compound & space group & method & result \\
\hline
K2Cu(SeO4)2·6H2O Tutton's salt & - & DFT-r2SCAN & shear modulus G 10.6 GPa; Young modulus 27.8 GPa; lateral contraction ratio ν 0.32; theoretical density 2.59 g/cm³; bulk modulus (K) 24.7 GPa; elastic anisotropy (universal index) 0.45 \\
U2RuGa8 & P4/mmm & DFT-r2SCAN & shear modulus G 67 GPa; Young modulus 165 GPa \\